{"formula": "CrCuSe4Ti", "sg": "Ima2, orthorhombic", "xc": "BLYP", "remark": "another spin order may be lower", "total magnetization [μB per formula unit]": 2.99}
{"formula": "Li2MnF5", "sg": "C2/c", "xc": "DFT (PBE)", "total spin moment [μB/formula unit]": 0.00}
{"formula": "Mg2TiRh5B2", "sg": "P4/mbm", "xc": "r2SCAN meta-GGA", "total magnetic moment [μB per formula unit]": 0.00}
{"formula": "A-type americium sesquioxide", "xc": "r2SCAN meta-GGA", "net moment [μB/formula unit]": 0.00}
{"formula": "CaZrN2", "sg": "C2/c", "xc": "r2SCAN meta-GGA", "magnetic moment [μB per formula unit]": 0.00}
{"formula": "RbSb", "sg": "P21/c", "xc": "r2SCAN+rVV10", "total spin moment per formula unit [μB]": 0.00}
{"formula": "Cl6NaNpTl", "sg": "P-31c, trigonal", "xc": "r2SCAN+U", "total spin moment [μB per formula unit]": 3.00}
{"formula": "GeSb6I2", "sg": "P-3m1", "xc": "r2SCAN+rVV10", "net moment per formula unit [μB]": 0.00}
{"formula": "LiZn2BO4", "sg": "Pmn21", "xc": "r2SCAN meta-GGA", "total magnetic moment per formula unit [μB]": 0.00}
{"formula": "Sc24PoTe12S23", "sg": "Pmm2", "xc": "HSEsol", "total magnetic moment per formula unit [μB]": 0.00}
{"formula": "MnO6Sn2", "sg": "Pbcn, orthorhombic", "xc": "r2SCAN+U+rVV10", "magnetic moment [μB per formula unit]": 0.00}
{"formula": "Fe4Pd5Pt4", "sg": "I4/m, tetragonal", "xc": "r2SCAN meta-GGA", "total magnetization [μB per formula unit]": 16.75}